Task: estimate the PET-OMat-S (machine-learned potential) result for ilmenite-type NiTiO3 (+4.5% uniaxial strain along [1-100], other dimensions held) (remark: not the ground state).
Answer: lowest zone-centre optic mode frequency (negative when imaginary) 165.2 cm⁻¹

Q: What does r2SCAN meta-GGA give for hexagonal RbAu5 (#191)?
A: The plasma frequency is 5.13 eV, the Fermi-surface rms average of vF is 9.67 ×10⁵ m/s, the bulk resistivity × electron mean free path is 19.1 ×10⁻¹⁶ Ω m², the lowest plasma frequency ωp is 4.58 eV, the max. plasma freq. is 6.08 eV and the ρ0λ along the best axis is 14.4 ×10⁻¹⁶ Ω m².

Task: estimate the r²SCAN+rVV10 result for a self-trapped electron in Ca4As3 (Pbam).
Answer: polaron binding energy 0.11 eV, Ec − Et 0.65 eV and lattice deformation energy 0.54 eV

Q: What does r²SCAN+rVV10 give for CmPS3 (P21/c)?
A: The enthalpy of formation is -1.24 eV/atom.

Q: What does r²SCAN+rVV10 give for trigonal Tm3N2 (#164)?
A: The enthalpy of formation is -1.74 eV/atom.

Q: What does MACE-MPA-0 (machine-learned potential) give for Nb2Ni (I4/mcm) (+2.4% biaxial strain in the (100) plane)?
A: The lowest zone-centre optic mode frequency (negative when imaginary) is 97.54 cm⁻¹.

Q: What does r2SCAN meta-GGA give for hexagonal Zr3Ir2AuZn3 (#189)?
A: The Zr-4d N(EF) per eV per Zr atom is 0.80, the Ir-5d N(EF) per eV per Ir atom is 0.36, the Au-5d N(EF) per eV per Au atom is 0.048 and the Zn-3d N(EF) per eV per Zn atom is 0.009.

Task: estimate the r2SCAN meta-GGA result for cubic La3Tl (#221).
Answer: ε2^inter(3 eV) 8.5 and ε2^inter(5 eV) 7.2

Task: estimate the r2SCAN meta-GGA result for monoclinic Nb3Ni2Si3Ge (#8).
Answer: density of states within about 0.2 eV of the Fermi energy 0.481 states/eV per atom

Task: estimate the r2SCAN meta-GGA result for trigonal Eu2H3Cl (#164).
Answer: calculated Eg (direct) 0.47 eV

Q: What does r2SCAN meta-GGA give for YPt3P (I4mm)?
A: The DOS at the Fermi level is 0.35 per eV per atom.

Task: estimate the DFT (PBEsol) result for monoclinic LiScTaCoCu2Al3 (#6) (+0.8% biaxial strain in the (001) plane).
Answer: calculated band gap Eg 0.00 eV